{"formula": "CsKGeS₃", "sg": "C2/m, #12", "xc": "r2SCAN+rVV10", "unit cell volume [Å³]": 726.0, "number of formula units Z": 4, "volume per atom [Å³]": 30.25}
{"formula": "CuSbS₂", "sg": "Pnma, #62", "xc": "PBEsol", "cell volume V [Å³]": 320.0, "number of formula units Z": 4}
{"formula": "IrRhNiAl3", "sg": "P3m1", "xc": "LAK", "volume of the unit cell (6 atoms) [Å³]": 79.04, "volume per atom [Å³]": 13.17}
{"formula": "WMoSeTe3", "sg": "P3m1", "xc": "rev-vdW-DF2", "conventional cell volume [Å³]": 144.7, "number of formula units Z": 1}
{"formula": "SrZrO3", "sg": "Pnma", "xc": "BLYP", "unit cell volume (20 atoms) [Å³]": 290.4, "volume per atom [Å³]": 14.52}
{"formula": "lead tin sulfide (Pb₃SnS₄)", "sg": "Pm-3m, #221", "xc": "PET-MAD-S 1.6 (machine-learned potential)", "unit-cell volume (Z = 1) [Å³]": 210.3}
{"formula": "Heusler ZrCu₂Al", "xc": "SevenNet-l3i5 (machine-learned potential)", "unit cell volume [Å³]": 243.6, "number of atoms in the cell": 16, "volume per atom [Å³]": 15.22}
{"formula": "As₄Se₃SCl₄", "sg": "Cm, #8", "xc": "HSE06+D3(BJ)", "unit cell volume (24 atoms) [Å³]": 574.7}
{"formula": "florenskyite (TiFeP)", "xc": "r2SCAN", "unit cell volume (Z = 4) [Å³]": 151.0, "volume per atom [Å³]": 12.58}
{"formula": "BaGa2Se2Te2", "sg": "Cccm", "xc": "PBEsol", "conventional cell volume (28 atoms) [Å³]": 878.8}
{"formula": "Ta-Tl compound Ta₃Tl", "sg": "P4/mmm, #123", "xc": "HISS", "conventional cell volume (Z = 1) [Å³]": 74.83, "volume per atom [Å³]": 18.71}
{"formula": "InGa6P4Sb3", "sg": "Cm", "xc": "PBEsol", "unit cell volume (28 atoms) [Å³]": 674.6}